Simulation summary

Compound  Space group  Theory  Result
H2HfSe  R3m, No. 160  AM05  conventional cell volume (hexagonal axes) 138.7 Å³; number of formula units Z 3
Co2Hf2Si3Ti  Cmcm, No. 63  DFT-r2SCAN  conventional cell volume (32 atoms) 466.2 Å³; volume per atom 14.57 Å³